Formula, Symmetry, System, Functional, Result, experiment
Tl3BS3, No. 11, -, DFT (r2SCAN), isochoric molar heat capacity at 50 K 92.4 J/(mol K); isochoric molar heat capacity at 100 K 120.4 J/(mol K); isochoric molar heat capacity at 200 K 142.8 J/(mol K); isochoric molar heat capacity at 298 K 154.7 J/(mol K); isochoric molar heat capacity at 600 K 168.0 J/(mol K); isochoric molar heat capacity at 1000 K 172.2 J/(mol K), -
Mn2ZnIn, P4/mmm, -, DFT (r2SCAN), energy above the ground-state hull 31 meV atom⁻¹; cohesive energy 2.63 eV per atom; DOS at EF 0.40 per eV per atom; unrenormalized Sommerfeld coefficient γ0 3.80 mJ/(mol K²); crystal density 7.34 g/cm³, -
AgHgBeInTe4, No. 82, -, harmonic phonons in HSE06 (as a correction to r2SCAN's), high-to-low edge ratio of the lowest-lying vibrational band gap with the HSE06 hybrid functional (1 for a gapless spectrum) 2.28; harmonic ZPVE at the HSE06 level 25.5 meV atom⁻¹; HSE06 vibrational entropy S_vib at 298 K 345.6 J/(mol K); lattice heat capacity at 298 K from HSE06 harmonic phonons 188.8 J/(mol K), -
NdP5, No. 11, -, DFT (r2SCAN), isochoric molar heat capacity at 50 K 27.6 J/(mol K); isochoric molar heat capacity at 100 K 64.8 J/(mol K); isochoric molar heat capacity at 200 K 108.6 J/(mol K); isochoric molar heat capacity at 298 K 127.2 J/(mol K); isochoric molar heat capacity at 600 K 143.4 J/(mol K); isochoric molar heat capacity at 1000 K 147.6 J/(mol K), -
rhombohedral graphite (C), No. 166, -, r2SCAN+rVV10, energy above the ground-state hull 0.0 meV atom⁻¹; cohesive energy 7.71 eV per atom; DOS at EF 0.002 per eV per atom; unrenormalized Sommerfeld coefficient γ0 0.005 mJ/(mol K²); crystal density 2.28 g/cm³, "C (graphite, P63/mmc): Sommerfeld coefficient 0.0138 mJ/(mol K²); C (phase not stated): cohesive energy 7.39 eV per atom (heat of sublimation), density 3.5 g/cm³ (293 K, higher of two allotrope values)"
Ti5C2N3, Immm, +1.5% biaxial strain in the (001) plane, PBEsol+DMFT, linear specific heat coefficient γ 9.61 mJ/(mol K²), -
Li3RhO4, No. 139, -, PBEsol+DMFT, linear specific heat coefficient γ 22.176 mJ/(mol K²), -
LaPd6In6, Immm, -, DFT (r2SCAN), energy above the ground-state hull 54 meV atom⁻¹; cohesive energy 3.92 eV per atom; DOS at EF 0.59 per eV per atom; unrenormalized Sommerfeld coefficient γ0 18.2 mJ/(mol K²); crystal density 9.66 g/cm³, -